Computed values

Crystal, Symmetry, Method, Result
BeSb2, No. 92, r²SCAN, unit-cell volume 640.6 Å³; number of formula units Z 8
FePtSb4, No. 10, r²SCAN, unit-cell volume 134.0 Å³; number of atoms in the cell 6